* orthorhombic Fe4Ga9Sc11 (space group Cmmm, No. 65): r²SCAN unit cell volume 847.2 Å³, number of formula units Z 2
* trigonal Al4Hg (space group P-3, No. 147): r²SCAN unit cell volume (30 atoms) 534.0 Å³
* Si4GeC3 (space group P-43m): PBEsol cell volume V 100.7 Å³, number of formula units Z 1
* tetragonal La2OSi2Y2 (space group I4/mmm, No. 139): r²SCAN cell volume (Z = 2) 339.8 Å³
* tetragonal AlAuS2 (space group I-42d, No. 122): r²SCAN volume of the unit cell (Z = 4) 333.3 Å³, volume per atom 20.83 Å³
* cubic AlFeNi6 (space group Fm-3m, No. 225): r²SCAN cell volume (Z = 4) 349.8 Å³
* tetragonal In5IrLa (space group P4/mmm, No. 123): HSE06 volume of the conventional unit cell (Z = 1) 168.9 Å³
* MoAl3 (space group I4/mmm): PET-OMAD-S (machine-learned potential) cell volume V 119.1 Å³, number of atoms in the cell 8
* SrPd2As4 (space group I4/mmm): OFR2 volume of the conventional unit cell 319.9 Å³, number of atoms in the cell 14, volume per atom 22.85 Å³
* gold: WC volume of the conventional unit cell 68.53 Å³, number of atoms in the cell 4, volume per atom 17.13 Å³
* rhombohedral BZr2 (space group R-3m, No. 166): r²SCAN unit cell volume (hexagonal axes) 306.4 Å³, number of formula units Z 6
* La5Ag (space group P4/mmm): HSE06 unit-cell volume 210.8 Å³, number of atoms in the cell 6, volume per atom 35.13 Å³
* trigonal calcium antimonide (space group P-3m1, No. 164): r²SCAN+rVV10 unit-cell volume (Z = 1) 166.9 Å³, volume per atom 33.38 Å³
* rhombohedral Al4As2NP (space group R3m, No. 160): PET-OMat-S (machine-learned potential) cell volume (hexagonal axes, 24 atoms) 464.4 Å³
* tetragonal InSbTi (space group P4/nmm, No. 129): HSE06 unit cell volume 129.2 Å³, number of formula units Z 2
* bcc metallic lithium: OFR2 volume of the conventional unit cell (2 atoms) 39.63 Å³, volume per atom 19.81 Å³